compound	space group	case	method	result
RuTiBiO₆	P312	-	r2SCAN+DMFT at 600 K	magnetic ions' share of the states at the poorer edge of the gap by DMFT, taken as 0 if there is no gap or a wide band sets it 45 %
TaZrN₃	Ibca	double counting: following, bands: pbesol, kelvin: 600	PBEsol+DMFT at 600 K	magnetic ions' share of the states at the poorer edge of the gap by DMFT, taken as 0 if there is no gap or a wide band sets it 0.00 %
Sn₂Mn	I4/mcm	-	PBEsol+DMFT at 600 K with a fixed double counting	magnetic ions' share of the states at the poorer edge of the gap by DMFT, taken as 0 if there is no gap or a wide band sets it 0.00 %; mean lasting moment of the Mn atoms by DMFT 2.90 μB
Zr3Fe4Sn4	Pnma	-	r2SCAN+DMFT at 600 K with a fixed double counting	magnetic ions' share of the states at the poorer edge of the gap by DMFT, taken as 0 if there is no gap or a wide band sets it 0.00 %
FeZr₆Hf₂₅C₃₂	Pm3̄m	double counting: fixed, bands: r2scan, kelvin: 600	r2SCAN+DMFT at 600 K with a fixed double counting	magnetic ions' share of the states at the poorer edge of the gap by DMFT, taken as 0 if there is no gap or a wide band sets it 0.00 %
Ti₅K₂Se₈	P2/m	double counting: fixed, bands: r2scan, kelvin: 600	r2SCAN+DMFT at 600 K with a fixed double counting	magnetic ions' share of the states at the poorer edge of the gap by DMFT, taken as 0 if there is no gap or a wide band sets it 0.00 %
PdCo₂	P3̄m1	double counting: fixed, kelvin: 600	PBEsol+DMFT at 600 K with a fixed double counting	magnetic ions' share of the states at the poorer edge of the gap by DMFT, taken as 0 if there is no gap or a wide band sets it 0.00 %
Ge₂V₂O₇	C2/c	double counting: following, bands: r2scan, kelvin: 1200	r2SCAN+DMFT at 1200 K	magnetic ions' share of the states at the poorer edge of the gap by DMFT, taken as 0 if there is no gap or a wide band sets it 84 %
Co3Rh	P63/mmc	double counting: fixed, bands: r2scan, kelvin: 600	r2SCAN+DMFT at 600 K with a fixed double counting	magnetic ions' share of the states at the poorer edge of the gap by DMFT, taken as 0 if there is no gap or a wide band sets it 0.00 %
FeLu	Cmcm	double counting: fixed, bands: r2scan, kelvin: 600	r2SCAN+DMFT at 600 K with a fixed double counting	magnetic ions' share of the states at the poorer edge of the gap by DMFT, taken as 0 if there is no gap or a wide band sets it 0.00 %
Ni₅Co₂	C2/m	double counting: fixed, bands: pbesol, kelvin: 600	PBEsol+DMFT at 600 K with a fixed double counting	magnetic ions' share of the states at the poorer edge of the gap by DMFT, taken as 0 if there is no gap or a wide band sets it 0.00 %
ZrTiCo2	Fm-3m	double counting: fixed, bands: pbesol, kelvin: 600	PBEsol+DMFT at 600 K with a fixed double counting	magnetic ions' share of the states at the poorer edge of the gap by DMFT, taken as 0 if there is no gap or a wide band sets it 0.00 %
AlCo₃Fe₂	Cmmm	double counting: fixed, bands: pbesol, kelvin: 600	PBEsol+DMFT at 600 K with a fixed double counting	magnetic ions' share of the states at the poorer edge of the gap by DMFT, taken as 0 if there is no gap or a wide band sets it 0.00 %
Mn₂LaP₂	I4/mmm	-	r2SCAN+DMFT at 600 K with a fixed double counting	magnetic ions' share of the states at the poorer edge of the gap by DMFT, taken as 0 if there is no gap or a wide band sets it 0.00 %
ZnNi₃YB	P6/mmm	-	r2SCAN+DMFT at 600 K with a fixed double counting	magnetic ions' share of the states at the poorer edge of the gap by DMFT, taken as 0 if there is no gap or a wide band sets it 0.00 %
NiSrN	Pnma	-	PBEsol+DMFT at 600 K with a fixed double counting	magnetic ions' share of the states at the poorer edge of the gap by DMFT, taken as 0 if there is no gap or a wide band sets it 0.00 %
Co8Al	I4/mmm	double counting: fixed, bands: r2scan, kelvin: 600	r2SCAN+DMFT at 600 K with a fixed double counting	magnetic ions' share of the states at the poorer edge of the gap by DMFT, taken as 0 if there is no gap or a wide band sets it 0.00 %; mean lasting moment of the Co atoms by DMFT 0.53 μB
Lu4Co4Tl3Ga	Pmm2	double counting: fixed, kelvin: 600	PBEsol+DMFT at 600 K with a fixed double counting	magnetic ions' share of the states at the poorer edge of the gap by DMFT, taken as 0 if there is no gap or a wide band sets it 0.00 %
zinc blende MnSb	-	double counting: fixed, kelvin: 600	PBEsol+DMFT at 600 K with a fixed double counting	magnetic ions' share of the states at the poorer edge of the gap by DMFT, taken as 0 if there is no gap or a wide band sets it 0.00 %
Sr4Ti4O11	Amm2	-	PBEsol+DMFT at 600 K	magnetic ions' share of the states at the poorer edge of the gap by DMFT, taken as 0 if there is no gap or a wide band sets it 0.00 %
V₃CS₂	R3̄m	double counting: fixed, bands: pbesol, kelvin: 600	PBEsol+DMFT at 600 K with a fixed double counting	magnetic ions' share of the states at the poorer edge of the gap by DMFT, taken as 0 if there is no gap or a wide band sets it 0.00 %
Ga₃CrV₅N₃	P31m	double counting: following, bands: pbesol, kelvin: 600	PBEsol+DMFT at 600 K	magnetic ions' share of the states at the poorer edge of the gap by DMFT, taken as 0 if there is no gap or a wide band sets it 0.00 %
Nb₃SiC	Cmcm	-	PBEsol+DMFT at 600 K with a fixed double counting	magnetic ions' share of the states at the poorer edge of the gap by DMFT, taken as 0 if there is no gap or a wide band sets it 0.00 %
Ti₃ZrLi₂Na₄Te₉	P3m1	double counting: fixed, bands: r2scan, kelvin: 600	r2SCAN+DMFT at 600 K with a fixed double counting	magnetic ions' share of the states at the poorer edge of the gap by DMFT, taken as 0 if there is no gap or a wide band sets it 0.00 %